Computed values

Calculations on a (100)-oriented film of Cr5Mn (approximately 13 Å thick, {100} in cubic notation, with titanium replacing the outermost chromium) with PBEsol+DMFT yield a coefficient of the T-linear term in the electronic heat capacity of 21.966 mJ/(mol K²).
With PBEsol+DMFT, we obtain for NbW3 (P4/mmm) a coefficient of the T-linear term in the electronic heat capacity of 3.612 mJ/(mol K²).
With PBEsol+DMFT, we obtain for FePtMn6 (P-6m2) a coefficient of the T-linear term in the electronic heat capacity of 40.216 mJ/(mol K²).
With PBEsol+DMFT, we obtain for Co3CuO (Pm-3m) a coefficient of the T-linear term in the electronic heat capacity of 152.85 mJ/(mol K²).
With PBEsol+DMFT, we obtain for PtPdSe4 (C2/m) ((100) plane strained biaxially by +0.75%) a coefficient of the T-linear term in the electronic heat capacity of 5.586 mJ/(mol K²).
Calculations on VWO2 (R-3m) with PBEsol+DMFT yield a coefficient of the T-linear term in the electronic heat capacity of 10.392 mJ/(mol K²).
Calculations on IrCu2Ni (I4/mmm) ((100) plane strained biaxially by -1.6%) with PBEsol+DMFT yield a coefficient of the T-linear term in the electronic heat capacity of 21.920 mJ/(mol K²).
With PBEsol+DMFT, we obtain for LuNi4Au (F-43m) a coefficient of the T-linear term in the electronic heat capacity of 26.946 mJ/(mol K²).